DFT results

CCaCuFe (P4/nmm) | DFT-r2SCAN | CIELAB lightness L* 74 | CIE 1976 a* coordinate 2 | CIE 1976 b* coordinate 1 | chroma in the CIE L*a*b* colour space 2
In₂Pd₃SnY₃ (Amm2) | DFT-r2SCAN | CIELAB lightness L* 75 | CIE 1976 a* coordinate 2 | CIE 1976 b* coordinate 0.00 | chroma in the CIE L*a*b* colour space 2
Ca₅Cu₂Mg (Immm) | DFT-r2SCAN | CIELAB lightness L* 88 | CIE 1976 a* coordinate -1 | CIE 1976 b* coordinate 6 | chroma in the CIE L*a*b* colour space 6
Ag₂MnPt₅ (I4/mmm) | DFT-r2SCAN | CIELAB lightness L* 83 | CIE 1976 a* coordinate 2 | CIE 1976 b* coordinate 0.00 | chroma in the CIE L*a*b* colour space 2
B₃NbW (Cmcm) | DFT-r2SCAN | CIELAB lightness L* 85 | CIE 1976 a* coordinate -1 | CIE 1976 b* coordinate 8 | chroma in the CIE L*a*b* colour space 8
Sc6Ge2SbS3 (C2/m) | DFT-r2SCAN | CIELAB lightness L* 71 | CIE 1976 a* coordinate 0.00 | CIE 1976 b* coordinate 4 | chroma in the CIE L*a*b* colour space 4
BaLaCu2As2 (P-3m1) | DFT-r2SCAN | CIELAB lightness L* 72 | CIE 1976 a* coordinate 2 | CIE 1976 b* coordinate 7 | chroma in the CIE L*a*b* colour space 8
Au₂BiY (Fm3̄m) | DFT-r2SCAN | CIELAB lightness L* 84 | CIE 1976 a* coordinate -1 | CIE 1976 b* coordinate -4 | chroma in the CIE L*a*b* colour space 4
Ga₄In₂Sr₃ (C2/m) | DFT-r2SCAN | CIELAB lightness L* 72 | CIE 1976 a* coordinate 11 | CIE 1976 b* coordinate 3 | chroma in the CIE L*a*b* colour space 12
RhSbTb (Pnma) | DFT-r2SCAN | CIELAB lightness L* 70 | CIE 1976 a* coordinate 1 | CIE 1976 b* coordinate 0.00 | chroma in the CIE L*a*b* colour space 1
Al₁₂BaCu₆ (R3̄m) | DFT-r2SCAN | CIELAB lightness L* 86 | CIE 1976 a* coordinate 1 | CIE 1976 b* coordinate -1 | chroma in the CIE L*a*b* colour space 2
Sc8Ag2Zn (C2/m) | DFT-r2SCAN | CIELAB lightness L* 75 | CIE 1976 a* coordinate 2 | CIE 1976 b* coordinate 3 | chroma in the CIE L*a*b* colour space 4